First-principles data

## Mn2AsPO7 (space group Cm)
r2SCAN + SOC results
magnetic anisotropy energy density: 0.12 MJ/m³
MAE: 0.050 meV per magnetic atom

## V2Ru3As2 (space group R3m)
r²SCAN results
total magnetic moment per atom: 0.29 μ_B/atom

## CsPbTlBr6 (space group P312), (11-20) surface, 15.1 Å film
r²SCAN results
surface energy per unit area: 0.07 J/m2

## YRhNpO6 (space group P-31c)
HSE06 results
calculated E_gap: 2.76 eV

## Sc2PBi (space group P6_3/mmc), under 1.5 GPa
r²SCAN results
volume per atom: 22.2 Å³ per atom

## NbCo2Ir (space group Cmcm)
r2SCAN + SOC results
Co orbital moment for magnetization along the b axis: 0.062 μ_B

## Y5GaSe4 (space group I4/m)
r²SCAN results
density of electronic states g(E) within roughly 0.4 eV on either side of the Fermi level: 0.321 states/eV per atom

## ZnSc4As4S (space group R3m)
r²SCAN results
E_form: -1.05 eV atom⁻¹

## Na3PbNb4O12 (space group Im-3), (110) surface
r²SCAN results
surface energy per unit area: 1.20 J/m2

## film of α-MoGe2(101) on rhombohedral GeTe(11-20)
r2SCAN+rVV10 with HSE06 band edges results
remark: this method failed a lab check: a barrier's change between two metals on one substrate
electron injection barrier: 0.819 eV

## In2S2Te (space group I4_1md)
AM05 results
E_form: -0.47 eV atom⁻¹

## ZrSiS (space group P4/nmm)
RPBE results
remark: the same as without the splitting, since it is a metal in RPBE
highest Γ phonon frequency (with NAC): 334 cm⁻¹